Calculated properties

Ba2MgB2S6 (C2/m) was studied in r2SCAN, where its calculated aV (lowest direct gap) equals 1.86 eV and its B equals 41.3 GPa. An isolated Te solute atom in L12 Fe3Ge was studied in r2SCAN (remark: it replaces Ge; with a chemical potential of -0.2 eV for the replaced atom), where its solution enthalpy referenced to the pure solute element equals 1.32 eV. Fe3NiN (Pm-3m) was studied in r2SCAN, where its CIELAB lightness L* equals 74, its CIE 1976 a* coordinate equals -4, its yellowness (b*) equals 0.00 and its metric chroma C*ab equals 4. Holes in Bi3O3S (R-3) was studied in HSE06+SOC, where its Seebeck coefficient α for a doping density of 1e+18/cm³ at 300 K equals 0 μV/K, its Seebeck coefficient α for a doping density of 1e+19/cm³ at 300 K equals 0 μV/K, its Seebeck coefficient α for a doping density of 1e+20/cm³ at 300 K equals 4 μV/K and its Seebeck coefficient α for a doping density of 1e+21/cm³ at 300 K equals 20 μV/K. Within r2SCAN, BaGaSi (P63/mmc) is found to have a reflectance at 450 nm of 35 %, a reflectance at 550 nm of 42 %, a reflectance at 633 nm of 38 % and a reflectance at 650 nm of 36 %. Fm-3m ZrO2(111) on R-3m NaScO2(0001) was studied in r²SCAN+rVV10, where its work of separation equals 0.38 J/m², its shortest film–substrate distance equals 2.40 Å and its interface dipole equals 1.03 eV. Within r²SCAN+rVV10, LaPSe4 (P21/m) is found to have an electron effective mass parallel to the layers of 0.63 m0, a conduction-band density-of-states effective mass of 2.0 m0, a conduction band effective density of states Nc at 300 K of 7e+19 per cm³, a splitting between the lowest and second-lowest conduction bands of 0.27 eV, a hole mass of 1.7 m0 and a hole effective mass parallel to the layers of 1.5 m0. Within r2SCAN, CaBi2O4 (Pnma) is found to have a formation energy relative to the convex hull of 114 meV/atom, an E_coh of 4.33 eV per atom, a theoretical density of 7.76 g/cm3 and a SOC-corrected formation energy of -1.638 eV per atom. Within r2SCAN, CaCuAs (P63/mmc) is found to have a calcium electric field gradient (Vzz) of -0.33 ×10²¹ V/m², a ηQ(Ca) of 0.00, a magnitude of the Ca quadrupole coupling constant of 0.325 MHz, a position of the highest-frequency peak in the calcium NQR spectrum of 0.070 MHz, a copper electric field gradient (Vzz) of 9.84 ×10²¹ V/m² and a ηQ(Cu) of 0.00. Within r2SCAN, TbCo4B (P6/mmm) is found to have a modulus of rigidity (G) of 77.4 GPa, a Young modulus of 201 GPa, a Poisson coefficient of 0.30, a theoretical density of 9.13 g/cm3, a B of 167 GPa and a universal anisotropy index (5G_V/GR + KV/KR − 6) of 0.07. Electrons in MgS2O6F2 (P-3) was studied in r²SCAN+SOC, where its maximum S²σ/τ at 300 K equals 3.2 ×10¹⁰ W/(m K² s), its maximum S²σ/τ at 600 K equals 9.0 ×10¹⁰ W/(m K² s) and its maximum S²σ/τ at 900 K equals 16 ×10¹⁰ W/(m K² s). NbV2Mo3 (P4/mmm) was studied in r2SCAN, where its CIELAB lightness L* equals 82, its CIE 1976 a* coordinate equals -2, its yellowness (b*) equals 3 and its metric chroma C*ab equals 3. BC9N2Br2Cl5F2 (P-1) was studied in r²SCAN+rVV10 shifted to the HSE06 gap, where its RI (long-wavelength limit) equals 2.09, its electronic contribution to the dielectric constant equals 4.38, its n at 589 nm equals 3.08, its zero-frequency electronic birefringence Δn(0) equals 0.892, its birefringence at 589 nm equals 2.884 and its direct absorption edge (α = 1 μm⁻¹) equals 2.13 eV. SrSnSi (C2/m) was studied in r2SCAN, where its absorption cross section per particle volume (C_abs/V) for a small sphere immersed in water, 400 to 700 nm equals 11 μm²/μm³ and its absorption cross section per particle volume (C_abs/V) for a small sphere immersed in water, 700 to 1350 nm equals 3.3 μm²/μm³. Pt_{i} diffusion in zinc-blende indium phosphide (+1 charge state, unpaired electrons: 1) was studied in HSE06, where its energy barrier for migration in three dimensions equals 1.02 eV. Nb4CoGe (P4/mcc) was studied in r2SCAN, where its elastic constant C11 equals 324 GPa, its elastic constant C12 equals 129 GPa, its elastic constant C13 equals 124 GPa, its elastic constant C33 equals 338 GPa, its elastic constant C44 equals 111 GPa and its elastic constant C66 equals 110 GPa. Within SOGGA, TaNbAsP (Pc) (+0.5% biaxial strain in the (010) plane) is found to have a frequency of the lowest Γ-point optical mode (negative values denote imaginary frequencies) of 116.2 cm^-1. Within r²SCAN shifted to the HSE06 gap, Cs2TlGa3F12 (R-3m) is found to have a direct absorption edge (α = 1 μm⁻¹) of 6.24 eV, a calculated E_onset − Eg of 0.08 eV, a direct absorption edge (α = 10 μm⁻¹) of 6.40 eV, a direct contribution to the absorption coefficient at 589 nm of 0.00 per μm and a theoretical maximum power conversion efficiency of a 0.5 μm thick solar cell from direct absorption of 0.0 %. Ba2NiWO6 (Fm-3m) was studied in r²SCAN+U, where its thermal-conductivity-weighted median phonon mean free path Λ50 at 300 K (Boltzmann transport, r2SCAN with Hubbard U) equals 26.8 nm and its 4-phonon to total scattering rate ratio τ_4ph⁻¹/τ_tot⁻¹ for heat-carrying modes (phonon BTE, r2SCAN+U, 300 K) equals 6.6 %. Within r2SCAN, TiCuAuGa (F-43m) is found to have a DOS at the Fermi level (SOC included) of 0.45 per eV per atom. Sc5P4Se (I4/m) was studied in PBEsol, where its square-wire resistivity ρ (w = 8 nm, T = 300 K) equals 28.8 uOhm cm. CuSc5S8 (F-43m) was studied in r2SCAN, where its rms vibrational amplitude of copper along a single axis at T = 0 K equals 0.053 Å, its rms vibrational amplitude of scandium along a single axis at T = 0 K equals 0.048 Å and its rms vibrational amplitude of sulfur along a single axis at T = 0 K equals 0.052 Å. Within r2SCAN, NbPd2Cu2 (C2/m) is found to have a Drude plasma frequency of 3.47 eV, a root-mean-square Fermi velocity of 4.44 ×10⁵ m/s, an electrical resistivity times electron MFP of 19.6 ×10⁻¹⁶ Ω m², a ħω_p,min of 2.31 eV, an ωp,max of 4.08 eV and a ρ0λ along the best axis of 14.4 ×10⁻¹⁶ Ω m². Within r²SCAN+U, Cs2MnNpO6 (I4/mmm) is found to have an average atomic basin volume of cesium from Bader analysis of 30.7 Å³, an average atomic basin volume of manganese from Bader analysis of 11.9 Å³, an average atomic basin volume of neptunium from Bader analysis of 13.2 Å³ and an average atomic basin volume of oxygen from Bader analysis of 14.7 Å³.